Sm₂Pt₃Ge₅ (Ibam, no. 72) by r²SCAN (remark: 4f moments left out) -> total spin moment 0.00 μB per formula unit
Ba3SnS4 (R3m) by r²SCAN -> total spin moment 0.00 μB per formula unit
Fe₃Tl₃Ge₂O₇ (P-1, no. 2) by PBE+U -> total spin moment 0.00 μB per formula unit
Y₅Pb₃ (P6₃/mcm, no. 193) by vdW-DF2 -> total spin moment 0.00 μB per formula unit
Cr₂GeO₅ (P-1, no. 2) by r²SCAN+U+rVV10 -> total spin moment 0.00 μB per formula unit
Zr₂TiN (P6₃/mmc, no. 194) by r²SCAN -> total spin moment 0.00 μB per formula unit
KNa₂PuBr₆ (R3, no. 146) by r²SCAN+rVV10 -> total spin moment 5.0 μB per formula unit
ZrRh3Au2 (R3m) by r²SCAN -> total spin moment 0.00 μB per formula unit
FeF3 (Pm-3m) by r²SCAN+U -> total spin moment 0.00 μB per formula unit
gadolinium scandium oxide (Pnma, no. 62) by PBE+D3 (remark: in its own antiferromagnetic order) -> total spin moment 0.00 μB per formula unit
Rb₃As₇ (P-1, no. 2) by r²SCAN+rVV10 -> total spin moment 0.00 μB per formula unit
CrNbVN₃ (P-62m, no. 189) by PBE (remark: another spin order may be lower) -> total spin moment 1.08 μB per formula unit
dimolybdenum nitride (I4₁/amd, no. 141) by PBE -> total spin moment 0.00 μB per formula unit
RbNaNpBr6 (P-31c) by r²SCAN+rVV10 -> total spin moment 3.00 μB per formula unit
SrBi2O(BO3)2 (P63/m) by r²SCAN+rVV10 -> total spin moment 0.00 μB per formula unit
BaGeB₂O₆ (I4/m, no. 87) by r²SCAN+rVV10 -> total spin moment 0.00 μB per formula unit
NaTiO(PO4) (Cc) by PBEsol -> total spin moment 0.00 μB per formula unit
PdB₁₂S₁₁O₅₄ (P1, no. 1) by r²SCAN+rVV10 -> total spin moment 0.00 μB per formula unit
tin(IV) selenide (I-42d, no. 122) by r²SCAN -> total spin moment 0.00 μB per formula unit
MnPdPt4 (C2/m) by PBEsol (remark: not the ground state) -> total spin moment 4.07 μB per formula unit
SrIr2Ge2 (I4/mmm) by PBEsol -> total spin moment 0.00 μB per formula unit
CrPtTe₄ (P2/m, no. 10) by LDA (remark: other calculations of this phase find no net moment) -> total spin moment 2.70 μB per formula unit
Co₄Fe₅Ni (P2/m, no. 10) by PBEsol (remark: another spin order may be lower) -> total spin moment 20.56 μB per formula unit
Hg₁₆ZnBe₁₅Te₃₂ (I-4, no. 82) by HSEsol -> total spin moment 0.00 μB per formula unit
HeLa₈N₈ (F-43m, no. 216) by r²SCAN -> total spin moment 0.00 μB per formula unit
Hg₂In₃AlSn₂P₈ (P-4, no. 81) by r²SCAN+rVV10 -> total spin moment 0.00 μB per formula unit
Fe2Co2Al2O9 (Pbam) by r²SCAN -> total spin moment 0.00 μB per formula unit
GdOF (P63/m) by r²SCAN (remark: the magnetic order is undecided) -> total spin moment 0.00 μB per formula unit
Zr₃MnOs₂ (P4/mmm, no. 123) by r²SCAN (remark: the magnetic order is undecided) -> total spin moment 2.14 μB per formula unit
tetragonal TiRh by optB86b-vdW -> total spin moment 0.00 μB per formula unit
LiMgP (P63mc) by LAK -> total spin moment 0.00 μB per formula unit
calcium magnesium nitride (P-3m1, no. 164) by HSE06 -> total spin moment 0.00 μB per formula unit